With r²SCAN, we obtain for tetragonal Mn2IrPd2Cu intermetallic (No. 115) a formation energy of -0.2 eV/atom.
With r²SCAN+rVV10, we obtain for monoclinic C14H8S4 (dibenzotetrathiafulvalene) (No. 13) a formation energy of 0.1 eV/atom.